Calculated properties

Mo<sub>2</sub>Zn<sub>9</sub>Ga<sub>3</sub> intermetallic (space group P-3m1, No. 164)
functional: r²SCAN
density of states at the Fermi energy: 0.24 per eV per atom

Sr<sub>2</sub>CuIn<sub>3</sub> intermetallic (space group Cm, No. 8)
functional: r²SCAN
density of states at the Fermi energy: 0.60 per eV per atom

Mg5AgIn2Ga2 (space group P4/mbm)
functional: r²SCAN
density of states at the Fermi energy: 0.33 per eV per atom

Y<sub>5</sub>Sc<sub>4</sub>Pt<sub>4</sub> intermetallic (space group I4/m, No. 87)
functional: r²SCAN
density of states at the Fermi energy: 1.00 per eV per atom

Cu5Ge (space group R32)
functional: r²SCAN
density of states at the Fermi energy: 0.29 per eV per atom

MnRhPdZn intermetallic (space group F-43m, No. 216)
functional: r²SCAN
density of states at the Fermi energy: 0.26 per eV per atom

Ta<sub>3</sub>Mo<sub>8</sub> intermetallic (space group C2/m, No. 12)
functional: r²SCAN
density of states at the Fermi energy: 0.47 per eV per atom

LaCuIn intermetallic (space group P-62m, No. 189)
functional: r²SCAN
density of states at the Fermi energy: 0.55 per eV per atom

AgCo2Se4 (space group Fd-3m)
functional: r²SCAN
density of states at the Fermi energy: 0.47 per eV per atom

europium niobium vanadium oxide EuNb<sub>2</sub>V<sub>2</sub>O<sub>11</sub> (space group R-3m, No. 166)
functional: r²SCAN
density of states at the Fermi energy: 0.49 per eV per atom

Y<sub>3</sub>Te<sub>2</sub>S (space group I4/mmm, No. 139)
functional: r²SCAN+rVV10
density of states at the Fermi energy: 0.39 per eV per atom

lanthanum tungsten oxide LaW<sub>4</sub>O<sub>12</sub> (space group Im-3m, No. 229)
functional: r²SCAN+U
density of states at the Fermi energy: 0.20 per eV per atom

Sc<sub>3</sub>Hf<sub>2</sub>Co<sub>2</sub> intermetallic (space group C2/m, No. 12)
functional: r²SCAN
density of states at the Fermi energy: 0.79 per eV per atom

La<sub>2</sub>NiPt intermetallic (space group Amm2, No. 38)
functional: r²SCAN
density of states at the Fermi energy: 0.76 per eV per atom

Sc<sub>2</sub>NiPt<sub>9</sub> intermetallic (space group P4/mmm, No. 123)
functional: r²SCAN
density of states at the Fermi energy: 0.85 per eV per atom

copper cobalt sulfide CuCo<sub>5</sub>S<sub>8</sub> (space group F-43m, No. 216)
functional: r²SCAN
density of states at the Fermi energy: 0.30 per eV per atom